{"compound": "K2CaHgF6", "space_group": "P21/c", "method": "r²SCAN", "cell volume V (Z = 2) [Å³]": 337.6}
{"compound": "Te2As2S", "space_group": "C2/m", "method": "GGA-PBE", "unit cell volume [Å³]": 582.1, "number of formula units Z": 4, "volume per atom [Å³]": 29.11}
{"compound": "tetragonal GeO₂", "space_group": "No. 87", "method": "HSE06", "unit cell volume [Å³]": 732.2, "number of formula units Z": 24}
{"compound": "α-Mg₃Bi₂", "space_group": "No. 164", "method": "r2SCAN+rVV10", "conventional cell volume (Z = 1) [Å³]": 137.9}
{"compound": "orthorhombic CrAs₂", "space_group": "No. 34", "method": "MACE-MPA-0+D3(BJ) (machine-learned potential)", "remark": "doubtful: it relaxed to a cell whose proportions differ from the given one's by over 8%", "unit cell volume (Z = 2) [Å³]": 97.58}
{"compound": "Dy2VO5", "space_group": "P21/c", "method": "r2SCAN+U", "unit cell volume (32 atoms) [Å³]": 429.4}
{"compound": "RaHfSe3", "space_group": "C2/m", "method": "r2SCAN+rVV10", "cell volume V [Å³]": 580.6, "number of formula units Z": 4}
{"compound": "trigonal ZrW₂Cr₂MoN₆", "space_group": "No. 149", "method": "GGA-PBEsol", "cell volume V (12 atoms) [Å³]": 116.2, "volume per atom [Å³]": 9.680}
{"compound": "La2Y3", "space_group": "R-3m", "method": "BEEF-vdW", "conventional cell volume (hexagonal axes, Z = 3) [Å³]": 513.9}
{"compound": "tetragonal TiPd₂Zn₃", "space_group": "No. 99", "method": "HSE06", "conventional cell volume (Z = 1) [Å³]": 88.76}
{"compound": "AgHg2AlTe4", "space_group": "I-42m", "method": "r2SCAN+rVV10", "unit-cell volume [Å³]": 519.2, "number of formula units Z": 2}
{"compound": "monoclinic TiVN₂", "space_group": "No. 12", "method": "r²SCAN", "volume of the conventional unit cell (8 atoms) [Å³]": 72.26, "volume per atom [Å³]": 9.032}
{"compound": "AlBN2", "space_group": "Amm2", "method": "LDA", "volume of the unit cell (8 atoms) [Å³]": 80.49, "volume per atom [Å³]": 10.06}
{"compound": "WMoPt2", "space_group": "I4/mmm", "method": "LDA", "conventional cell volume (8 atoms) [Å³]": 117.4}
{"compound": "monoclinic Mg₂Sn₃Se₈", "space_group": "No. 13", "method": "r2SCAN+rVV10", "unit cell volume (Z = 2) [Å³]": 654.7}
{"compound": "orthorhombic Pd₃Cu", "space_group": "No. 65", "method": "r²SCAN", "volume of the unit cell (8 atoms) [Å³]": 113.4}